Mg-Ag-Au compound Mg<sub>3</sub>AgAu<sub>12</sub> (P4/mmm)
functional: DFT (r2SCAN)
permittivity at 633 nm (ε1): -12
permittivity at 633 nm (ε2): 5.1

In<sub>3</sub>AsSe<sub>3</sub> (Pmn2<sub>1</sub>)
functional: r²SCAN with spin–orbit coupling
remark: The undoped crystal's own electrons and holes change the coefficient by 10 μV/K or more up to 10¹⁸ per cm³ at 600 K and up to 10¹⁹ at 900 K, and the second set's often at heavier doping and lower temperature too. Those values, of which some even have their sign reversed, hang on the gap, and on giving electrons and holes the same relaxation time. r2SCAN usually makes a gap too narrow. HSE06 gives these bands a gap of 1.01 eV
undoped Seebeck coefficient (a, 300 K): -473 μV/K
undoped Seebeck coefficient (a, 600 K): -208 μV/K
undoped Seebeck coefficient (a, 900 K): -131 μV/K
undoped Seebeck coefficient (b, 300 K): -951 μV/K
undoped Seebeck coefficient (b, 600 K): -498 μV/K
undoped Seebeck coefficient (b, 900 K): -351 μV/K

Rh<sub>3</sub>S<sub>8</sub> (rhodium sulfide) (P2<sub>1</sub>/c)
functional: DFT (r2SCAN)
mean Bader basin volume (Rh): 14.2 Å³
mean Bader basin volume (S): 17.7 Å³

WReSe<sub>4</sub> (tungsten rhenium selenide) (Pmmn), two-dimensional (2D) nanosheet, 1 layer
functional: rVV10
work function: 4.48 eV